Calculated properties

At the r²SCAN shifted to the HSE06 gap + spin-orbit coupling level, W₃MoTe₄Se₄ (No. 156) shows a refractive index at long wavelengths of 3.77, an electronic permittivity of 14.2, a refractive index at 589 nm of 4.26, a birefringence at long wavelengths of 0.789, a birefringence at 589 nm of 0.913 and an onset of direct absorption at 1 per μm of 1.28 eV.